Calculated properties

MgIrZn [I4mm], (110) surface, 13.3 Å film / r2SCAN+SOC (remark: doubtful: it includes the strain energy of another functional's geometry) / surface energy σ: 1.57 J/m2
Ba₃LaO₄ [C2/m] / r2SCAN / mean Bader charge on barium atoms: 1.32 e / mean Bader charge on lanthanum atoms: 1.94 e / mean Bader charge on oxygen atoms: -1.47 e
NbPtZn [P63/mmc] / r2SCAN / bulk elastic modulus: 204 GPa
tetragonal NbAs (001)/body-centered cubic W (100) junction, lattice match 2 / r2SCAN+rVV10 / shortest interatomic distance across the interface: 2.46 Å
Cs2PoBr6 [Fm-3m] / r2SCAN+rVV10 / energy above hull (E_hull): 0.0 meV atom⁻¹ / atomization energy per atom: 2.76 eV per atom / mass density: 4.82 g/cm^3 / formation energy with SOC: -1.277 eV per atom [lab value: density 4.75 g/cm³ (face-centered cubic)]
Zn₅In₂S₈ [I4̄m2] / r2SCAN / hole effective mass m_h* harmonically averaged over directions: 0.581 mₑ
SiS [Cmc21], at 300 K / r2SCAN+rVV10 / third- to second-order force ratio F_3/F_2 in percent at classical thermal displacements: 15 / four-phonon percentage of the total scattering rate of heat-carrying phonons: 22 / wave-like tunneling share of κ_L in percent: 1
Li₇Pt₂ [P3̄1m] / MS2 (remark: doubtful: it includes the strain energy of another functional's geometry) / heat of formation: -0.21 eV per atom
tantalum tetratelluride (TaTe₄) [P4/mcc] / r2SCAN+rVV10 (remark: has imaginary modes) / wavenumber of the most imaginary phonon mode: -64 1/cm / largest phonon frequency in the Brillouin zone: 183 1/cm
Sr2GaNbO6 [I4/m] / PBEsol (remark: without LO-TO splitting) / highest Γ-point phonon frequency: 817 1/cm
trigonal Sb₂Te (0001)/SiC (110) (F4̄3m) junction / r2SCAN+rVV10 / shortest interatomic distance across the interface: 2.20 Å / interfacial dipole energy: -0.37 eV
ZrIrBi [F4̄3m] / r2SCAN / max. polar LO freq.: 201 1/cm
Sr₂Ag₃Ga₄Al [P4̄m2] / r2SCAN / plasma frequency: 5.25 eV / rms Fermi velocity ⟨v_F²⟩^(1/2): 7.47 ×10⁵ m/s / product of resistivity and mean free path: 13.8 ×10⁻¹⁶ Ω m² / minimum plasma energy ħω_p: 3.95 eV / largest principal value of ω_p: 5.79 eV / product of resistivity and electron mean free path along the most favourable axis: 11.1 ×10⁻¹⁶ Ω m²
Rb₃CdH₅ [I4/mcm] / r2SCAN / hole effective mass m_h* harmonically averaged over directions: 1.244 mₑ
ordered NbSe₀.₇₅S₁.₂₅ [P3m1] / r2SCAN+D3(BJ) / atomic volume: 20.3 Å³/atom
Sr2RhHfO6 [Fm-3m] / r2SCAN / magnetization: 0.090 T / spin polarisation P(E_F): -100 %